Computed values

Q: What does PBEsol, for the best-conducting or the mean polarisation give for LuCo2Si2 (I4/mmm) (wavelength: 633, thickness: 10) (remark: above a zero of ε1 at 1.89 eV that is too damped to count)?
A: The first plasmon energy E$_{p}$ (best-conducting or mean polarisation) is 17.39 eV.

Q: What does PBEsol, for the best-conducting or the mean polarisation give for PdCuZn$_{2}$ (Fm-3m) (wavelength: 633, thickness: 10) (remark: above a zero of ε1 at 3.03 eV that is too damped to count)?
A: The first plasmon energy E$_{p}$ (best-conducting or mean polarisation) is 12.91 eV.

Q: What does r2SCAN+rVV10, for the best-conducting or the mean polarisation give for MgAs (F-43m)?
A: The first plasmon energy E$_{p}$ (best-conducting or mean polarisation) is 2.80 eV.

Q: What does r2SCAN, for the best-conducting or the mean polarisation give for LiIrSn$_{4}$ (I4/mcm)?
A: The first plasmon energy E$_{p}$ (best-conducting or mean polarisation) is 14.88 eV.

Task: estimate the PBEsol, for the best-conducting or the mean polarisation result for KRh$_{2}$P$_{2}$ (I4/mmm) (wavelength: 633, thickness: 10).
Answer: first plasmon energy E$_{p}$ (best-conducting or mean polarisation) 14.46 eV

Task: estimate the r2SCAN+rVV10, for the best-conducting or the mean polarisation result for Ca$_{2}$Pt$_{2}$Cd (Immm) (remark: above a zero of ε1 at 7.35 eV that is too damped to count).
Answer: first plasmon energy E$_{p}$ (best-conducting or mean polarisation) 10.36 eV

Q: What does r2SCAN, for the best-conducting or the mean polarisation give for Li6Ir7Al16 (Fm-3m) (remark: above a zero of ε1 at 2.50 eV that is too damped to count)?
A: The first plasmon energy E$_{p}$ (best-conducting or mean polarisation) is 18.80 eV.

Task: estimate the r2SCAN, for the best-conducting or the mean polarisation result for BaMg$_{3}$In$_{2}$ (P6/mmm).
Answer: first plasmon energy E$_{p}$ (best-conducting or mean polarisation) 10.01 eV

Q: What does r2SCAN, for the best-conducting or the mean polarisation give for ScNbOs2 (Fm-3m) (wavelength: 633, thickness: 10)?
A: The first plasmon energy E$_{p}$ (best-conducting or mean polarisation) is 14.32 eV.

Q: What does r2SCAN, for the best-conducting or the mean polarisation give for YNiAl$_{4}$Ge$_{2}$ (R-3m) (wavelength: 633, thickness: 10)?
A: The first plasmon energy E$_{p}$ (best-conducting or mean polarisation) is 15.89 eV.

Q: What does r2SCAN, for the best-conducting or the mean polarisation give for Y$_{2}$NiGa$_{3}$ (P3m1)?
A: The first plasmon energy E$_{p}$ (best-conducting or mean polarisation) is 13.92 eV.

Task: estimate the r2SCAN+rVV10, for the best-conducting or the mean polarisation result for In$_{2}$TiS$_{2}$ (P-3m1).
Answer: first plasmon energy E$_{p}$ (best-conducting or mean polarisation) 8.11 eV